Computed values

tetragonal FeNbGe<sub>2</sub> (100) [P4/nmm, no. 129], 5.4-Å-thick slab
functional: r2SCAN
remark: doubtful
electron work function: 4.43 eV

rhombohedral CrSb<sub>3</sub>S<sub>8</sub> [R-3m, no. 166]
functional: vdW-DF-C09
magnetization M: 0.12 μB/atom

B1 lutetium monosulfide
functional: r2SCAN
rms atomic displacement of lutetium per Cartesian direction at 0 K: 0.035 Å
rms atomic displacement of sulfur per Cartesian direction at 0 K: 0.046 Å

orthorhombic MnFe<sub>3</sub>In<sub>3</sub>GaO<sub>12</sub> [Cmcm, no. 63]
functional: r2SCAN+U
maximum local magnetic moment: 3.85 μ_B
magnetisation μ<sub>0M</sub>: 0.00 T
magnetic energy difference ΔE = E<sub>other</sub> − E<sub>FM</sub> (lowest-energy other order): -125 meV per magnetic atom

triclinic Sc(SeO<sub>3</sub>)(OH) [P-1, no. 2]
functional: r2SCAN
effective hole mass along a direction 6° from the a axis: 3.9 mₑ
m<sub>h</sub>* (5° from c): 6.0 mₑ
hole effective mass along b*: 7.0 mₑ

orthorhombic NbRh [Pmma, no. 51]
functional: r2SCAN
B<sub>0</sub>: 235 GPa

AuPd [P-6m2]
functional: r2SCAN
calculated energy gap: 0.00 eV

orthorhombic HfZrCu [Cmcm, no. 63]
functional: r2SCAN
DOS(E<sub>F</sub>) (with SOC): 0.49 per eV per atom
E<sub>coh</sub> with spin-orbit coupling: 5.31 eV per atom

monoclinic Sr<sub>2</sub>Bi<sub>2</sub>O<sub>2</sub>S<sub>3</sub> [C2/m, no. 12], Eu replacing Bi (Eu<sub>Bi</sub>), defect formation energy minimized over growth conditions
functional: r2SCAN with HSE06 band edges
formation energy with the Fermi level at midgap: 0.60 eV

tetragonal Sr<sub>3</sub>STe<sub>2</sub> [I4/mmm, no. 139]
functional: r2SCAN
lowest zone-center optical phonon frequency (negative if imaginary): 46.23 cm⁻¹
orientation-averaged phonon thermal conductivity at 300 K: 3.270 W/(m·K)
κ<sub>L</sub> perpendicular to c at 300 K: 3.879 W/(m·K)
Tr(κ<sub>L</sub>)/3 at 300 K with zero isotopic mass variance: 3.315 W/(m·K)

tetragonal ordered Mg<sub>0.5</sub>Zn<sub>0.5</sub>Te [I-42d, no. 122], (110) plane strained biaxially by +1%, remaining dimensions unchanged
functional: HSEsol+SOC
calculated energy gap: 2.31 eV

rock-salt CsF [Fm-3m]
functional: PBEsol
heat of formation: -2.66 eV per atom
observed: formation enthalpy -554.7 kJ/mol, or -2.875 eV/atom (B1, 298.15 K)

hexagonal Cu<sub>6</sub>ZnGe [P-6m2, no. 187]
functional: r2SCAN
unsigned quadrupole coupling constant (QCC) of Ge: 3.63 MHz
maximum germanium nuclear quadrupole resonance (NQR) frequency: 0.605 MHz

SCl2 [P212121]
functional: r2SCAN+rVV10
lattice vibrational free energy at 50 K: 34 meV atom⁻¹
lattice vibrational free energy at 100 K: 28 meV atom⁻¹
lattice vibrational free energy at 200 K: 5 meV atom⁻¹
lattice vibrational free energy at 298 K: -29 meV atom⁻¹
lattice vibrational free energy at 600 K: -173 meV atom⁻¹
lattice vibrational free energy at 1000 K: -423 meV atom⁻¹

MnTa2Te6 [C2/m]
functional: r2SCAN+rVV10
average volume of manganese atoms by Bader partitioning: 12.2 Å³
average volume of tantalum atoms by Bader partitioning: 15.8 Å³
average volume of tellurium atoms by Bader partitioning: 32.8 Å³

orthorhombic MgCd<sub>2</sub>S<sub>3</sub> [Imm2, no. 44], Al replacing Mg (Al<sub>Mg</sub>), defect formation energy minimized over growth conditions
functional: r2SCAN with HSE06 band edges
charge-state +1 formation energy (E<sub>F</sub> at the VB maximum): -2.10 eV
charge-state 0 formation energy (E<sub>F</sub> at the VB maximum): 0.63 eV

rhombohedral hafnium monoboride [R-3m, no. 166]
functional: r2SCAN
heat of formation: -0.77 eV per atom
observed: HfB (phase not stated): formation enthalpy -47 kcal/mol (298 K)

monoclinic Co<sub>2</sub>VS<sub>3</sub> [P2<sub>1</sub>/m, no. 11]
functional: r2SCAN+rVV10
rate of change of the band gap with pressure: -53.0 meV/GPa
calculated hydrostatic deformation potential of the gap (dE_g/dlnV): 1.59 eV
calculated logarithmic volume derivative of the minimum direct bandgap: 1.57 eV
logarithmic derivative of the magnetic moment with respect to volume: 0.55
inverse volume compressibility: 30.1 GPa

monoclinic NaEr(SO<sub>4</sub>)<sub>2</sub> [P2<sub>1</sub>/m, no. 11], absolute temperature 300 K
functional: r2SCAN
lattice contribution to the thermal conductivity parallel to a: 2.1 W/(m·K)
b-direction phonon thermal conductivity k<sub>ph</sub>: 2.1 W/(m·K)
c-axis phonon thermal conductivity k<sub>ph</sub>: 0.95 W/(m·K)

orthorhombic BaAuSF [Cmme, no. 67], N replacing S (N<sub>S</sub>)
functional: r2SCAN with HSE06 band edges
zero-phonon energy for hole capture at a centre of charge -1: 1.27 eV
reorganisation energy λ for hole capture by a centre of charge -1: 0.42 eV
average phonon energy for hole capture in charge state -1: 23 meV
Huang–Rhys factor (lower bound) for hole capture in the -1 charge state: 18.2
classical barrier height E<sub>b</sub> for nonradiative h⁺ capture at q = -1: 0.44 eV
peak emission energy E<sub>em</sub> for hole capture at charge -1 (if radiative): 0.86 eV

K2PbSeS [P21/m]
functional: r2SCAN+rVV10
effective hole mass parallel to b: 0.42 mₑ
m<sub>h</sub>* (6° from c): 2.8 mₑ
hole effective mass m<sub>h</sub>* at 6° from the (100) normal: 4.5 mₑ

ScNbAs [Pnma]
functional: r2SCAN
ε<sub>2</sub>^inter(3 eV): 14
ε<sub>2</sub>^inter(5 eV): 8.8

orthorhombic Sr<sub>2</sub>ZnPAs (100) [Cmc2<sub>1</sub>, no. 36], 8.4-Å-thick slab
functional: HISS
remark: doubtful: it includes the strain energy of another functional's geometry
surface energy: 0.93 J m⁻²

WMo [Fd-3m]
functional: r2SCAN
DOS at the Fermi level: 0.51 per eV per atom